film of tetragonal NbRu(101) on orthorhombic zinc chloride (010) by r²SCAN+rVV10 → shortest interfacial contact distance 2.37 angstrom, interface dipole -0.34 eV
film of hexagonal Ti₂AlC(0001) on hexagonal lithium arsenide (0001) by r²SCAN+rVV10 → shortest interfacial contact distance 2.55 angstrom, interface dipole 2.69 eV
P63/mmc C(0001) on P212121 GeF2(011) by r²SCAN+rVV10 → shortest interfacial contact distance 3.10 angstrom, interface dipole -0.20 eV
film of hexagonal Ti₂AlC(0001) on cubic carbon(100), coincidence cell 2 by r²SCAN+rVV10 → shortest interfacial contact distance 2.20 angstrom, interface dipole -0.398 eV
film of hexagonal Nb₃S₄(11-20) on tetragonal cesium azide (100) by r²SCAN+rVV10 → shortest interfacial contact distance 2.16 angstrom, interface dipole 1.13 eV
film of monoclinic CuAl(11-2) on titanium dioxide (110) [P4₂/mnm] by r²SCAN+rVV10 → shortest interfacial contact distance 1.81 angstrom, interface dipole -0.643 eV
film of tantalum nitride (10-10) [P-62m] on cubic calcium selenide (100), coincidence cell 2 by r²SCAN+rVV10 → shortest interfacial contact distance 2.38 angstrom, interface dipole 0.839 eV
film of rhombohedral antimony(0001) on orthorhombic thallium fluoride (100) by r²SCAN+rVV10 → shortest interfacial contact distance 3.69 angstrom, interface dipole 0.23 eV